Task: estimate the DFT-r2SCAN result for SrTaO2N (Ima2).
Answer: E_hull 0.0 meV atom⁻¹, cohesive energy per atom 6.72 eV per atom, volumetric mass density 7.98 g/cm3 and spin-orbit-corrected formation energy per atom -2.672 eV per atom

Task: estimate the DFT-r2SCAN result for La₃Cu₇Zn₂ (R3̄m).
Answer: elastic shear modulus 28.8 GPa, modulus of elasticity in tension 77.3 GPa, Poisson's ratio (μ) 0.34, volumetric mass density 7.87 g/cm3, inverse volume compressibility 79.9 GPa and universal elastic anisotropy index 0.52

Q: What does DFT-r2SCAN give for Zn₄OTe₃ (P4̄3m)?
A: The compression modulus is 62 GPa.

Task: estimate the DFT-r2SCAN result for La4H3F9 (Cm).
Answer: V/N 14 Å3/atom

Task: estimate the PET-OMAD-S (machine-learned potential) result for ZnV4GaC2 (P-6m2).
Answer: wavenumber of the lowest-lying optical phonon at the Brillouin zone centre (negative if imaginary) 95.38 cm⁻¹

Q: What does DFT-r2SCAN give for Mg₅NiPt₄ (P4/mmm)?
A: The asymmetry parameter of the electric field gradient at Ni is 0.00.

Task: estimate the r2SCAN+rVV10 shifted to the HSE06 gap result for SrSmInBr₆ (P3̄1c).
Answer: long-wavelength limit of the optical refractive index n∞ 1.89, ε∞ 3.58, refractive index at 589 nm 1.96, double refraction at long wavelengths 0.022, birefringence at a wavelength of 589 nm 0.022 and constringence 18

Q: What does HSE06 + spin-orbit coupling give for Bi₂PdO₄ (P4/ncc)?
A: The undoped Seebeck coefficient α at 900 K (scattering rate ∝ DOS) is -411 μV/K.

Q: What does r2SCAN+rVV10 give for KHg(CN)₂Cl·H₂O (Pnma)?
A: The ω_max is 3798 cm⁻¹, the highest LO phonon frequency at Γ is 3798 cm⁻¹, the arithmetic mean of the phonon frequencies is 625 cm⁻¹, the Debye temperature θD from the average phonon frequency is 1199 K, the max. phononic bandgap width is 1277 cm⁻¹ and the zero-point vibrational energy is 116.3 meV atom⁻¹.

Task: estimate the DFT-r2SCAN result for Ba₃Ca(CN₂)N₂ (Pnma).
Answer: minimum carbon–nitrogen bond distance d_min 1.23 Å, minimum calcium–nitrogen bond distance d_min 2.42 Å and minimum barium–nitrogen bond distance d_min 2.67 Å

Q: What does r2SCAN+rVV10 give for CdAs₂ (P2₁/c)?
A: The net spin moment is 0.0 μB/atom.

Q: What does rev-vdW-DF2 give for Al4Te4BrClI2 (P1)?
A: The electron band mass is 0.35 m₀.